Calculated properties

- CaCl2 in Pnma: HSE06 volume of the unit cell 365.8 Å³, number of atoms in the cell 12
- KMo$_{3}$S$_{3}$ in No. 176: HSEsol unit-cell volume (14 atoms) 291.5 Å³, volume per atom 20.82 Å³
- HgCd$_{5}$S$_{4}$Te$_{2}$ in No. 156: MACE-MPA-0 (machine-learned potential) unit-cell volume 356.2 Å³, number of atoms in the cell 12
- BaSr$_{2}$Fe$_{2}$N$_{4}$ in No. 71: r²SCAN volume of the unit cell 337.1 Å³, number of formula units Z 2, volume per atom 18.73 Å³